Computed values

formula  symmetry  system  functional  remark  dissociation barrier of adsorbed H₂ (r2SCAN) [eV]  energy of the H₂ dissociation transition state with the r2SCAN functional [eV]  r2SCAN final-state (FS) energy of H₂ split into neighbouring adsorbates [eV]
orthorhombic Ba₄AuSi₃  Pmm2, #25  (001) surface plane  r2SCAN  on the first side of (001), next to Au and Ba  0.12  -0.04  -0.96